Simulation summary

Ge3Si6Sn in Imm2 by r2SCAN => ΔE_f 0.1 eV per atom
Ti3Zn in Pm-3n by r2SCAN => ΔE_f -0.1 eV per atom